We ran PBEsol+DMFT on ZrVSn (space group I4/mmm, #139) and found that its γ is 6.471 mJ/(mol K²).
When Fe2Ni7 (space group P-62m, #189) is calculated with r²SCAN, the distance to the convex hull is 110 meV per atom, the cohesive energy (E_coh) is 4.66 eV/atom, the Fermi-level density of states is 0.80 per eV per atom, the bare Sommerfeld coefficient is 16.83 mJ/(mol K²) and the D_calc is 8.88 g cm⁻³.
We ran r²SCAN on Ca2Ag (space group P-62m) and found that its distance to the convex hull is 22 meV per atom, its cohesive energy (E_coh) is 2.55 eV/atom, its Fermi-level density of states is 0.74 per eV per atom, its bare Sommerfeld coefficient is 5.25 mJ/(mol K²) and its D_calc is 3.40 g cm⁻³.
We ran PBEsol+DMFT on CoNiAgIr (space group Pmm2, #25) (+0.5% uniaxial strain along [010]) and found that its γ is 63.04 mJ/(mol K²).
When Sr2FeUO6 (space group P21/c, #14) is calculated with r²SCAN+U, the heat capacity Cv at 50 K is 43 J/(mol K), the heat capacity Cv at 100 K is 106 J/(mol K), the heat capacity Cv at 200 K is 179 J/(mol K), the heat capacity Cv at 298 K is 210 J/(mol K), the heat capacity Cv at 600 K is 238 J/(mol K) and the heat capacity Cv at 1000 K is 245 J/(mol K).
When RuBi2O6 (space group C2/m, #12) (+1.6% biaxial strain in the (100) plane) is calculated with PBEsol+DMFT, the γ is 6.795 mJ/(mol K²).
When Cr4Al13Si4 (space group F-43m, #216) is calculated with r²SCAN, the distance to the convex hull is 29 meV per atom, the cohesive energy (E_coh) is 3.90 eV/atom, the Fermi-level density of states is 0.18 per eV per atom, the bare Sommerfeld coefficient is 9.0 mJ/(mol K²) and the D_calc is 3.50 g cm⁻³. In the lab, it shows a density of 3.405 g/cm³ (α-(AlCrSi), cubic).
We ran r²SCAN+rVV10 on ZrBi2 (space group I4/mcm, #140) and found that its distance to the convex hull is 6 meV per atom, its cohesive energy (E_coh) is 4.07 eV/atom, its Fermi-level density of states is 0.21 per eV per atom, its bare Sommerfeld coefficient is 1.47 mJ/(mol K²), its D_calc is 10.71 g cm⁻³ and its formation energy per atom including spin-orbit coupling is -0.342 eV/atom.
When Co4Pd3Ru (space group Immm, #71) is calculated with PBEsol+DMFT, the γ is 186.80 mJ/(mol K²).
When WCl3 (space group P1, #1) is calculated with r²SCAN+U+rVV10, the heat capacity Cv at 50 K is 27.2 J/(mol K), the heat capacity Cv at 100 K is 55.6 J/(mol K), the heat capacity Cv at 200 K is 82.4 J/(mol K), the heat capacity Cv at 298 K is 91.2 J/(mol K), the heat capacity Cv at 600 K is 97.6 J/(mol K) and the heat capacity Cv at 1000 K is 98.8 J/(mol K).
We ran PBEsol+DMFT on Na2CuSbS4 (space group Pmm2, #25) and found that its γ is 15.240 mJ/(mol K²).
We ran r²SCAN+U+rVV10 on Cs2AgNiCl6 (space group I4/mmm, #139) and found that its distance to the convex hull is 48 meV per atom, its Fermi-level density of states is 0.06 per eV per atom, its bare Sommerfeld coefficient is 1.5 mJ/(mol K²) and its D_calc is 4.19 g cm⁻³.
When ZrTiLiIn (space group P4mm) is calculated with PBEsol+DMFT, the γ is 3.800 mJ/(mol K²).
When RuIr2Co (100) (space group I4/mmm, #139) (5.6 Å film) is calculated with PBEsol+DMFT, the γ is 16.356 mJ/(mol K²).
We ran PBEsol+DMFT on Heusler TiCu2Al and found that its γ is 4.612 mJ/(mol K²).
We ran PBEsol+DMFT on L21 Zr2TiAl (110) (9.5 Å film) and found that its γ is 32.864 mJ/(mol K²).
We ran r²SCAN on La2RhCu (space group P21/m, #11) and found that its distance to the convex hull is 16 meV per atom, its cohesive energy (E_coh) is 4.79 eV/atom, its Fermi-level density of states is 0.74 per eV per atom, its bare Sommerfeld coefficient is 7.00 mJ/(mol K²) and its D_calc is 7.57 g cm⁻³.
We ran r²SCAN on Pt5Zn4Ga (space group P4/mmm, #123) and found that its distance to the convex hull is 27 meV per atom, its cohesive energy (E_coh) is 4.33 eV/atom, its Fermi-level density of states is 0.21 per eV per atom, its bare Sommerfeld coefficient is 5.1 mJ/(mol K²), its D_calc is 15.2 g cm⁻³ and its formation energy per atom including spin-orbit coupling is -0.587 eV/atom.
When NaLa2PtO6 (space group P21/c, #14) is calculated with r²SCAN, the distance to the convex hull is 2 meV per atom, the cohesive energy (E_coh) is 5.56 eV/atom, the Fermi-level density of states is 0.31 per eV per atom, the bare Sommerfeld coefficient is 7.4 mJ/(mol K²), the D_calc is 7.33 g cm⁻³ and the formation energy per atom including spin-orbit coupling is -2.418 eV/atom.
We ran r²SCAN on LaCu4Au8 (space group I4/mmm, #139) and found that its distance to the convex hull is 0.0 meV per atom, its cohesive energy (E_coh) is 3.91 eV/atom, its Fermi-level density of states is 0.29 per eV per atom, its bare Sommerfeld coefficient is 8.8 mJ/(mol K²), its D_calc is 14.78 g cm⁻³ and its formation energy per atom including spin-orbit coupling is -0.304 eV/atom.
When In6GaSn (space group P-1, #2) is calculated with r²SCAN, the cohesive energy (E_coh) is 2.52 eV/atom, the Fermi-level density of states is 0.42 per eV per atom, the bare Sommerfeld coefficient is 7.92 mJ/(mol K²), the D_calc is 7.03 g cm⁻³ and the formation energy per atom including spin-orbit coupling is 0.042 eV/atom.
We ran r²SCAN on Y5Ru4Sn (space group P4/mmm, #123) and found that its distance to the convex hull is 62 meV per atom, its cohesive energy (E_coh) is 5.31 eV/atom, its Fermi-level density of states is 0.47 per eV per atom, its bare Sommerfeld coefficient is 11.0 mJ/(mol K²), its D_calc is 7.67 g cm⁻³ and its formation energy per atom including spin-orbit coupling is -0.405 eV/atom.
We ran PBEsol+DMFT on TiIrGe (space group P-6m2, #187) and found that its γ is 5.403 mJ/(mol K²).
When Sr2Pt3Sn (space group R-3m, #166) is calculated with r²SCAN, the distance to the convex hull is 55 meV per atom, the cohesive energy (E_coh) is 4.87 eV/atom, the Fermi-level density of states is 0.51 per eV per atom, the bare Sommerfeld coefficient is 7.20 mJ/(mol K²), the D_calc is 11.36 g cm⁻³ and the formation energy per atom including spin-orbit coupling is -0.849 eV/atom.
When AcMn2H6 (space group P6/mmm, #191) is calculated with r²SCAN, the distance to the convex hull is 0.0 meV per atom, the cohesive energy (E_coh) is 3.05 eV/atom, the Fermi-level density of states is 0.32 per eV per atom, the bare Sommerfeld coefficient is 6.84 mJ/(mol K²), the D_calc is 6.31 g cm⁻³ and the formation energy per atom including spin-orbit coupling is -0.379 eV/atom.
We ran r²SCAN on Ti3FeAl3Si2 (space group P-62m) and found that its distance to the convex hull is 105 meV per atom, its cohesive energy (E_coh) is 4.80 eV/atom, its Fermi-level density of states is 0.58 per eV per atom, its bare Sommerfeld coefficient is 12.42 mJ/(mol K²) and its D_calc is 4.22 g cm⁻³.
We ran r²SCAN+rVV10, harmonic, at constant volume on SrPtIn (space group Pnma, #62) and found that its CV(298 K) from r2SCAN harmonic phonons is 73.2 J/(mol K).
We ran r²SCAN+rVV10 on amorphous 64.2SnO2–23.5In2O3–12.3SiO2 (mol%) (remark: a learned potential made the glass) and found that its lattice vibrational entropy at 300 K is 2.41 k_B per atom and its energy of zero-point motion is 69.7 meV per atom.
We ran r²SCAN on ε-CoSi and found that its lowest zone-centre optic mode frequency (negative when imaginary) is 207.9 cm⁻¹, its mean linear thermal expansivity at 300 K is 8.222 ppm/K, its average Grüneisen parameter at 300 K is 1.848, its isobaric heat capacity Cp at T = 300 K is 42.50 J/(mol K) and its entropy at 298.15 K is 39.54 J/(mol K). Measurements on CoSi (P213) find a linear thermal expansion coefficient of 10.6 10⁻⁶/K (300 to 1073 K), a heat capacity of 43.6 J/(mol K) (298 K) and a standard entropy of 42.7 J/(mol K) (298 K).
When ScRuPdIn (space group F-43m) is calculated with r²SCAN, the distance to the convex hull is 0.0 meV per atom, the cohesive energy (E_coh) is 4.85 eV/atom, the Fermi-level density of states is 0.28 per eV per atom, the bare Sommerfeld coefficient is 2.64 mJ/(mol K²) and the D_calc is 9.12 g cm⁻³.
We ran r²SCAN on Ce2AgP2N (space group C2/m, #12) and found that its distance to the convex hull is 116 meV per atom, its cohesive energy (E_coh) is 4.96 eV/atom, its Fermi-level density of states is 0.95 per eV per atom, its bare Sommerfeld coefficient is 13.44 mJ/(mol K²) and its D_calc is 6.42 g cm⁻³.
When FeTi2Si2 (space group C2/m, #12) is calculated with PBEsol+DMFT, the γ is 7.215 mJ/(mol K²).